Computed values

formula, symmetry, case, experimental value, method, conduction-band effective mass [mₑ]
β-cristobalite SiO2, I-42d, +2% uniaxial strain along [001], "SiO2 (amorphous): electron mass = 0.5 m_e (film, tunnelling effective mass, thermally grown thin oxide, Fowler-Nordheim tunnelling)", r²SCAN, 0.54